r2SCAN+rVV10 run on green phase CuGd2BaO5 finished: volume of the conventional unit cell = 502.2 Å³, number of formula units Z = 4
PET-OMat-S (machine-learned potential) run on TiSi (Cmmm) (remark: doubtful: a label or description may not fit the structure that was computed) finished: volume of the conventional unit cell = 58.46 Å³, number of formula units Z = 2, volume per atom = 14.61 Å³
DFT (PBEsol) run on NbTi2VSi4 (Pmmm) finished: volume of the conventional unit cell = 113.7 Å³, number of atoms in the cell = 8, volume per atom = 14.21 Å³
DFT (r2SCAN) run on SrBa2O3 (P-3m1) finished: volume of the conventional unit cell = 119.3 Å³, number of atoms in the cell = 6
SCAN+rVV10 run on Al3IrHf3Si2 (P-62m) finished: volume of the conventional unit cell = 145.4 Å³, number of formula units Z = 1
DFT (r2SCAN) run on TcNpCaO6 (P-31c) finished: volume of the conventional unit cell (Z = 2) = 248.9 Å³
DFT (r2SCAN) run on Ba2BiTaO6 (C2/m) finished: volume of the conventional unit cell (20 atoms) = 315.4 Å³
r2SCAN+rVV10 run on Si2Bi2Se (P2/m) finished: volume of the conventional unit cell = 2197 Å³, number of formula units Z = 16
DFT (r2SCAN) run on Ta3VC4 (Pm-3m) finished: volume of the conventional unit cell = 85.45 Å³, number of atoms in the cell = 8
MACE-MPA-0+D3(BJ) (machine-learned potential) run on SrBa3O8 (Immm) finished: volume of the conventional unit cell = 395.9 Å³, number of formula units Z = 2
DFT (PBEsol) run on In3NiLa4 (Pmm2) finished: volume of the conventional unit cell (8 atoms) = 231.3 Å³
DFT (PBE) run on AlGaPSb (Pmm2) finished: volume of the conventional unit cell (4 atoms) = 101.5 Å³
EAM (force field) run on L11 PtAg (R-3m) finished: volume of the conventional unit cell (hexagonal axes) = 91.87 Å³, number of atoms in the cell = 6, volume per atom = 15.31 Å³
DFT (r2SCAN) run on Pd3Ge4 (R-3m) finished: volume of the conventional unit cell (hexagonal axes, 21 atoms) = 365.4 Å³
MACE-MPA-0 (machine-learned potential) run on LuInO3 (P3m1) finished: volume of the conventional unit cell = 63.92 Å³, number of formula units Z = 1
BEEF-vdW run on Cu5CoAl4 (P4/mmm) finished: volume of the conventional unit cell = 131.5 Å³, number of formula units Z = 1
vdW-DF3-opt2 run on LiSn2As2 (R-3m) finished: volume of the conventional unit cell (hexagonal axes) = 352.8 Å³, number of formula units Z = 3, volume per atom = 23.52 Å³
hybrid DFT (HSE06) run on Na2C2O5 (C2) finished: volume of the conventional unit cell (18 atoms) = 219.4 Å³
DFT (PBEsol) run on GaSn2Zr (I4/mmm) finished: volume of the conventional unit cell = 168.4 Å³, number of atoms in the cell = 8
DFT (PBEsol) run on rocksalt CsCl (Fm-3m) finished: volume of the conventional unit cell (8 atoms) = 328.7 Å³
DFT (PBEsol) run on Al9Co2La (P6/mmm) finished: volume of the conventional unit cell = 202.7 Å³, number of formula units Z = 1
DFT (PBE) run on In3GaP3As (R3m) finished: volume of the conventional unit cell (hexagonal axes) = 623.9 Å³, number of atoms in the cell = 24
hybrid DFT (HSE06) run on BeLi2SiS4 (I-4) finished: volume of the conventional unit cell = 283.5 Å³, number of atoms in the cell = 16, volume per atom = 17.72 Å³
PET-MAD-S 1.6+D3(BJ) (machine-learned potential) run on NaRb3H4 (Pm-3m) finished: volume of the conventional unit cell = 187.0 Å³, number of formula units Z = 1